DFT results

We ran r2SCAN+rVV10 on the (201) neodymium diantimonide surface in No. 64 and found that its surface energy γ is 0.85 J m⁻².

When the (110) Hg2Ni3O8 surface in No. 12 (without spin polarization) is calculated with r2SCAN+U, the surface energy γ is 1.16 J m⁻².

When the (110) MgLaYAg surface in No. 99 (d_slab = 5.3 Å) is calculated with SevenNet-0 (machine-learned potential), the surface energy γ is 0.58 J m⁻².

We ran r2SCAN on a (110) slab of mullite-type Al5O6(BO3) (terminated by O (out of AlO2), with AlO (out of AlO2) and Al beneath) and found that its surface energy γ is 2.02 J m⁻².

We ran r2SCAN on the (20-3) TlBa15W7TcO40 surface in No. 8 (remark: may be polar) and found that its surface energy γ is 0.58 J m⁻².

When the (112) surface of Ti2SiAs3 in P-4m2 is calculated with r2SCAN, the surface energy γ is 1.05 J m⁻².

When the (102) Pd2AgHg surface in No. 123 is calculated with r2SCAN, the surface energy γ is 1.09 J m⁻².

When the (301) YPd2Si surface in No. 62 is calculated with PBEsol, the surface energy γ is 1.63 J m⁻².

When the (001) iron diantimonide surface in No. 58 is calculated with r2SCAN, the surface energy γ is 0.91 J m⁻².

We ran r2SCAN on the (201) Y4GaTe3 surface in No. 65 and found that its surface energy γ is 0.56 J m⁻².

We ran r2SCAN+rVV10 on the (110) Mg2PtO4 surface in No. 95 and found that its surface energy γ is 1.67 J m⁻².

We ran r2SCAN on the (001) Ti5N4 surface in No. 87 and found that its surface energy γ is 1.57 J m⁻².

When the (110) surface of CuInSnSe4 in Imma is calculated with r2SCAN, the surface energy γ is 0.29 J m⁻².

When the (112) K4UO2(PO4)2 surface in No. 137 is calculated with r2SCAN, the surface energy γ is 0.58 J m⁻².

We ran r2SCAN on the (100) Nd3B2N4 surface in No. 71 and found that its surface energy γ is 1.45 J m⁻².

When the (11-23) Zn2SiS2 surface in No. 160 is calculated with r2SCAN (remark: may be polar), the surface energy γ is 0.79 J m⁻².